Simulation summary

monoclinic VB2O4 [P21] (start: r²SCAN) was studied in spin-polarised G0W0 from r²SCAN (with PBEsol+U's spin-orbit coupling added), where its Eg (r²SCAN+G₀W₀+SOC) equals 4.74 eV, its CBM spin splitting (G0W0+SOC, r²SCAN starting point) equals 0.00 eV and its position of the lowest empty d state relative to the CBM from r²SCAN-based G₀W₀ with spin-orbit coupling equals 0.00 eV.